Computed values

1. orthorhombic AuLaCaSi₃ (space group No. 69): r²SCAN E above hull 41 meV atom⁻¹, cohesive energy 4.67 eV per atom, DOS at EF 0.44 per eV per atom, bare electronic specific heat coefficient γ 6.24 mJ/(mol K²), D_calc 5.78 g/cm³, formation enthalpy with spin-orbit coupling -0.776 eV per atom
2. hexagonal Hf₃Y (space group No. 194): r²SCAN E above hull 116 meV atom⁻¹, cohesive energy 5.69 eV per atom, DOS at EF 0.73 per eV per atom, bare electronic specific heat coefficient γ 6.88 mJ/(mol K²), D_calc 10.62 g/cm³, formation enthalpy with spin-orbit coupling 0.116 eV per atom
3. monoclinic InRhLa (space group No. 11): r²SCAN E above hull 8 meV atom⁻¹, cohesive energy 4.74 eV per atom, DOS at EF 0.62 per eV per atom, bare electronic specific heat coefficient γ 4.38 mJ/(mol K²), D_calc 8.50 g/cm³
4. rhombohedral SmNd₄Ce₃N₈ (space group No. 166): r²SCAN E above hull 1 meV atom⁻¹, DOS at EF 0.48 per eV per atom, bare electronic specific heat coefficient γ 18.2 mJ/(mol K²), D_calc 7.86 g/cm³, μ_tot (excl. Nd 4f and Sm 4f moments) 0.00 μB per formula unit
5. orthorhombic ZnNi₃La₃ (space group No. 63): r²SCAN E above hull 0.0 meV atom⁻¹, cohesive energy 4.19 eV per atom, DOS at EF 0.74 per eV per atom, bare electronic specific heat coefficient γ 12.25 mJ/(mol K²), D_calc 7.43 g/cm³
6. cubic Pb₄Rb₃F₁₂ (space group No. 204): r²SCAN E above hull 61 meV atom⁻¹, cohesive energy 3.86 eV per atom, DOS at EF 0.16 per eV per atom, bare electronic specific heat coefficient γ 7.2 mJ/(mol K²), D_calc 5.34 g/cm³, formation enthalpy with spin-orbit coupling -2.518 eV per atom
7. tetragonal PtNbZr₂ (space group No. 123): r²SCAN E above hull 64 meV atom⁻¹, cohesive energy 6.43 eV per atom, DOS at EF 0.75 per eV per atom, bare electronic specific heat coefficient γ 7.08 mJ/(mol K²), D_calc 10.14 g/cm³, formation enthalpy with spin-orbit coupling -0.547 eV per atom
8. Mg2Rh3Si (space group Cmmm): r²SCAN E above hull 0.0 meV atom⁻¹, cohesive energy 4.84 eV per atom, DOS at EF 0.21 per eV per atom, bare electronic specific heat coefficient γ 2.88 mJ/(mol K²), D_calc 7.74 g/cm³
9. tetragonal Ga₂GeBi (space group No. 122): r2SCAN+rVV10 E above hull 72 meV atom⁻¹, cohesive energy 3.10 eV per atom, DOS at EF 0.52 per eV per atom, bare electronic specific heat coefficient γ 4.88 mJ/(mol K²), D_calc 6.53 g/cm³, formation enthalpy with spin-orbit coupling 0.073 eV per atom
10. hexagonal HfBaSe₃ (space group No. 194): r2SCAN+rVV10 E above hull 61 meV atom⁻¹, cohesive energy 5.29 eV per atom, DOS at EF 0.016 per eV per atom, bare electronic specific heat coefficient γ 0.20 mJ/(mol K²), D_calc 6.55 g/cm³, formation enthalpy with spin-orbit coupling -1.881 eV per atom
11. tetragonal AuPd₂Ni (space group No. 123): r²SCAN E above hull 76 meV atom⁻¹, cohesive energy 4.06 eV per atom, DOS at EF 0.74 per eV per atom, bare electronic specific heat coefficient γ 6.96 mJ/(mol K²), D_calc 13.24 g/cm³, formation enthalpy with spin-orbit coupling 0.003 eV per atom
12. tetragonal CoRb₂I₅ (space group No. 107): r2SCAN+U+rVV10 E above hull 103 meV atom⁻¹, DOS at EF 0.09 per eV per atom, bare electronic specific heat coefficient γ 1.76 mJ/(mol K²), D_calc 4.28 g/cm³, formation enthalpy with spin-orbit coupling -0.882 eV per atom
13. rhombohedral Be₁₇Zr₂ (space group No. 166): r²SCAN E above hull 0.0 meV atom⁻¹, cohesive energy 4.25 eV per atom, DOS at EF 0.16 per eV per atom, bare electronic specific heat coefficient γ 7.4 mJ/(mol K²), D_calc 3.12 g/cm³; vs experiment: density 3.08 g/cm³ (given as specific gravity)
14. Ba2YZn6 (space group P6/mmm): r²SCAN E above hull 116 meV atom⁻¹, cohesive energy 2.09 eV per atom, DOS at EF 0.80 per eV per atom, bare electronic specific heat coefficient γ 17.01 mJ/(mol K²), D_calc 5.61 g/cm³
15. Pd2Te3 (space group R-3c): r2SCAN+rVV10 E above hull 57 meV atom⁻¹, cohesive energy 3.58 eV per atom, DOS at EF 0.48 per eV per atom, bare electronic specific heat coefficient γ 5.70 mJ/(mol K²), D_calc 8.05 g/cm³, formation enthalpy with spin-orbit coupling -0.299 eV per atom
16. tetragonal In₆Dy₁₁Si₄ (space group No. 139): r²SCAN E above hull 0.0 meV atom⁻¹, DOS at EF 0.45 per eV per atom, bare electronic specific heat coefficient γ 22.3 mJ/(mol K²), D_calc 8.13 g/cm³
17. Sc3PdAu2 (space group P4/mmm): r²SCAN E above hull 6 meV atom⁻¹, cohesive energy 4.71 eV per atom, DOS at EF 0.60 per eV per atom, bare electronic specific heat coefficient γ 8.46 mJ/(mol K²), D_calc 9.31 g/cm³, formation enthalpy with spin-orbit coupling -0.895 eV per atom
18. ZrPt5Zn4 (space group P4/mmm): r²SCAN E above hull 75 meV atom⁻¹, cohesive energy 4.69 eV per atom, DOS at EF 0.39 per eV per atom, bare electronic specific heat coefficient γ 9.2 mJ/(mol K²), D_calc 14.77 g/cm³, formation enthalpy with spin-orbit coupling -0.665 eV per atom
19. tetragonal Pt₂SrGeSi (space group No. 129): r²SCAN E above hull 20 meV atom⁻¹, cohesive energy 5.25 eV per atom, DOS at EF 0.41 per eV per atom, bare electronic specific heat coefficient γ 4.80 mJ/(mol K²), D_calc 10.1 g/cm³, formation enthalpy with spin-orbit coupling -0.894 eV per atom
20. Sc2In (space group P63/mmc): r²SCAN E above hull 0.0 meV atom⁻¹, cohesive energy 3.96 eV per atom, DOS at EF 0.88 per eV per atom, bare electronic specific heat coefficient γ 6.21 mJ/(mol K²), D_calc 4.92 g/cm³
21. orthorhombic SnAg₃Te₄ (space group No. 31): r2SCAN+rVV10 E above hull 51 meV atom⁻¹, cohesive energy 2.96 eV per atom, DOS at EF 0.47 per eV per atom, bare electronic specific heat coefficient γ 8.80 mJ/(mol K²), D_calc 6.17 g/cm³, formation enthalpy with spin-orbit coupling -0.083 eV per atom
22. tetragonal Pd₆NiHf (space group No. 123): r²SCAN E above hull 49 meV atom⁻¹, cohesive energy 4.89 eV per atom, DOS at EF 0.59 per eV per atom, bare electronic specific heat coefficient γ 11.20 mJ/(mol K²), D_calc 12.09 g/cm³, formation enthalpy with spin-orbit coupling -0.440 eV per atom
23. monoclinic PuPdS₂ (space group No. 14): r²SCAN E above hull 78 meV atom⁻¹, cohesive energy 4.73 eV per atom, DOS at EF 0.60 per eV per atom, bare electronic specific heat coefficient γ 5.68 mJ/(mol K²), D_calc 8.76 g/cm³, formation enthalpy with spin-orbit coupling -1.401 eV per atom
24. rhombohedral Ta₃ZrCa₄N₈ (space group No. 166): r²SCAN E above hull 13 meV atom⁻¹, cohesive energy 6.28 eV per atom, DOS at EF 0.27 per eV per atom, bare electronic specific heat coefficient γ 10.1 mJ/(mol K²), D_calc 7.65 g/cm³, formation enthalpy with spin-orbit coupling -1.516 eV per atom